Simulation summary

With r2SCAN+U, we obtain for GaMnO5Pa [C2/c] a magnetic moment of 0.00 μB/formula unit.
With r2SCAN meta-GGA, we obtain for CaMgSn [Pnma] a magnetic moment of 0.00 μB/formula unit.
With r2SCAN+rVV10, we obtain for AuCrTe2 [R-3m] a magnetic moment of 0.00 μB/formula unit.
Calculations on alpha-mercury sulfide with r2SCAN meta-GGA yield a magnetic moment of 0.00 μB/formula unit.
With r2SCAN+rVV10, we obtain for Sc3Te4 [R3m] a magnetic moment of 0.00 μB/formula unit.
With optB86b-vdW, we obtain for IrPt2Se4 [R-3m] a magnetic moment of 0.00 μB/formula unit.
With HSE06 hybrid DFT, we obtain for AuFe2Pd3 [P4/mmm] a magnetic moment of 7.64 μB/formula unit.
Calculations on inverse Heusler CoFe2Si [F-43m] with r2SCAN-L yield a magnetic moment of 4.99 μB/formula unit.